Calculated properties

r2SCAN+rVV10 with HSE06 band edges gives Sb at the Se position (Sb_Se) in monoclinic InSe (remark: further charges may be stable) a (+/3+) CTL above the VBM of 0.04 eV, a (+/3+) CTL below the CBM of 1.54 eV, a (−/+) CTL above the VBM of 0.32 eV and a (−/+) CTL below the CBM of 1.26 eV.
r²SCAN gives Zr₃Ag₂Ga₄ (space group C2/m, no. 12) a V_zz at the Ag nucleus of 4.83 ×10²¹ V/m² and an asymmetry parameter of the electric field gradient at Ag of 0.02.